Simulation summary

Task: estimate the r²SCAN result for hexagonal lithium scandium beryllium silicide LiSc2Be3Si3 in P63/mcm.
Answer: net magnetic moment 0.00 μB/formula unit

Task: estimate the r²SCAN result for tetragonal V-Mn-Co compound VMn3Co4 in I4/mmm.
Answer: net moment 13.95 μB/formula unit

Task: estimate the r2SCAN+rVV10 result for tetragonal lanthanum osmium beryllium iodide La2Os4Be4I in I4/mmm.
Answer: total spin moment 0.00 μB/formula unit

Task: estimate the r2SCAN+U result for rhombohedral K2Co(SeO3)2 in R-3m.
Answer: net magnetic moment 0.00 μB/formula unit

Q: What does r²SCAN give for orthorhombic rubidium copper sulfide RbCu5S3 in Pmma?
A: The total spin moment is 0.00 μB per formula unit.

Q: What does HSE06 give for rhombohedral cobalt hafnium fluoride CoHfF6 in R-3 (remark: other calculations of this phase find no net moment)?
A: The magnetic moment is 3.00 μB per formula unit.

Task: estimate the PBE result for rhombohedral strontium yttrium telluride SrY2Te4 in R-3m.
Answer: M_tot per f.u. 0.00 μ_B

Task: estimate the r²SCAN result for monoclinic Fe-Ni-Rh compound FeNi5Rh4 in C2/m.
Answer: total magnetic moment 10.64 μB/formula unit

Q: What does r²SCAN give for tetragonal magnesium cadmium beryllium telluride MgCdBe2Te4 in I-4?
A: The total spin moment is 0.00 μB per formula unit.

Task: estimate the r²SCAN result for ScMnBi2 in Pnnm.
Answer: total magnetic moment per formula unit 4.1 μB

Task: estimate the r²SCAN result for monoclinic Mn-Pd-Zn compound MnPd4Zn in P21/m (remark: not the ground state).
Answer: magnetic moment 4.79 μB per formula unit

Task: estimate the HSE06 result for tetragonal UAsTe in I4/mmm (remark: other calculations of this phase find no net moment).
Answer: magnetic moment per formula unit 2.21 μB